Computed values

DFT (PBE) run on δ-Al3Ni2 (P-3m1) finished: unit cell volume = 69.42 Å³, number of atoms in the cell = 5
AM05 run on KAgGa2S4 (I-42m) finished: unit cell volume (16 atoms) = 377.1 Å³, volume per atom = 23.57 Å³
vdW-DF2 run on tetragonal KO2 (I4/mmm) finished: unit-cell volume (6 atoms) = 104.7 Å³
MACE-MPA-0 (machine-learned potential) run on CoNiCuAl (P4mm) finished: cell volume V (Z = 1) = 47.21 Å³
vdW-DF run on In2Ti2O7 (C2/m) finished: conventional cell volume = 322.3 Å³, number of atoms in the cell = 22, volume per atom = 14.65 Å³
r2SCAN+rVV10 run on HgCdS2 (R3m) finished: volume of the conventional unit cell (hexagonal axes) = 303.7 Å³, number of formula units Z = 3
HSEsol run on BaYAgSe3 (Cmcm) finished: unit cell volume (Z = 4) = 627.1 Å³, volume per atom = 26.13 Å³
EAM (force field) run on NiAu5 (P2/m) finished: volume of the unit cell = 96.36 Å³, number of formula units Z = 1